{"compound": "NiWO(PO4)2", "space_group": "Pnma", "method": "r²SCAN+U", "unit cell volume [Å³]": 689.0, "number of atoms in the cell": 52}
{"compound": "Ba4Mg3ZnAl2", "space_group": "Cm", "method": "r²SCAN+SOC", "unit cell volume [Å³]": 678.5, "number of formula units Z": 2}
{"compound": "HfIrFeB2", "space_group": "I-4m2", "method": "r²SCAN", "unit cell volume (Z = 2) [Å³]": 112.5}
{"compound": "InAl3As4", "space_group": "Amm2", "method": "r²SCAN", "unit cell volume (16 atoms) [Å³]": 386.7}
{"compound": "WAlS4", "space_group": "C2/m", "method": "r²SCAN", "unit cell volume (Z = 4) [Å³]": 455.8, "volume per atom [Å³]": 18.99}
{"compound": "BaPb2As2", "space_group": "R-3m", "method": "r²SCAN+rVV10", "unit cell volume (hexagonal axes, Z = 3) [Å³]": 474.6}
{"compound": "Al2HfO5", "space_group": "P21/c", "method": "r²SCAN", "unit cell volume (32 atoms) [Å³]": 358.4, "volume per atom [Å³]": 11.20}
{"compound": "Sn3SiO8", "space_group": "Pmmm", "method": "rigid-ion Morse (force field)", "unit cell volume [Å³]": 132.7, "number of formula units Z": 1}
{"compound": "LiTaRuPb", "space_group": "F-43m", "method": "SCAN", "unit cell volume (16 atoms) [Å³]": 253.7}
{"compound": "Lu2ScAlO6", "space_group": "C2/m", "method": "vdW-DF2", "unit cell volume (20 atoms) [Å³]": 237.4}
{"compound": "Ra2YBiO6", "space_group": "Fm-3m", "method": "r²SCAN", "unit cell volume [Å³]": 655.2, "number of atoms in the cell": 40}
{"compound": "Cr23C6", "space_group": "Fm-3m", "method": "vdW-DF-cx", "unit cell volume (Z = 4) [Å³]": 1143, "volume per atom [Å³]": 9.850}
{"compound": "In2AlSb3", "space_group": "Cmc21", "method": "PBEsol", "unit cell volume (24 atoms) [Å³]": 782.4}
{"compound": "Ti3Co2Ni2Si5", "space_group": "Pmm2", "method": "PBE", "unit cell volume [Å³]": 170.0, "number of formula units Z": 1, "volume per atom [Å³]": 14.17}
{"compound": "Bi2IrO7", "space_group": "Imma", "method": "r²SCAN+rVV10", "unit cell volume [Å³]": 547.6, "number of formula units Z": 4}
{"compound": "Tl3GaTe4", "space_group": "I-42m", "method": "r²SCAN+rVV10", "unit cell volume [Å³]": 513.8, "number of formula units Z": 2, "volume per atom [Å³]": 32.11}
{"compound": "Pr2NiGa12", "space_group": "P4/nbm", "method": "PBE", "unit cell volume (30 atoms) [Å³]": 577.2, "volume per atom [Å³]": 19.24}
{"compound": "Sc3SeP2", "space_group": "Immm", "method": "HSE06", "unit cell volume [Å³]": 229.0, "number of atoms in the cell": 12, "volume per atom [Å³]": 19.08}
{"compound": "1T-PtSe2", "method": "r²SCAN+D3(BJ)", "unit cell volume (3 atoms) [Å³]": 62.80, "volume per atom [Å³]": 20.93}
{"compound": "CrMn2Si6", "space_group": "C222", "method": "r²SCAN", "unit cell volume (18 atoms) [Å³]": 208.8}
{"compound": "A15 Zr3Au", "method": "PBEsol", "unit cell volume [Å³]": 161.6, "number of atoms in the cell": 8, "volume per atom [Å³]": 20.21}
{"compound": "MgZnSiGeO6", "space_group": "R3", "method": "SevenNet-0 (machine-learned potential)", "unit cell volume (hexagonal axes) [Å³]": 291.6, "number of atoms in the cell": 30}
{"compound": "Hf2Nb2In", "space_group": "I4/mmm", "method": "HSE06", "unit cell volume (Z = 2) [Å³]": 203.6}
{"compound": "Zr2Co2GeTe", "space_group": "R3m", "method": "r²SCAN", "unit cell volume (hexagonal axes, Z = 3) [Å³]": 316.1}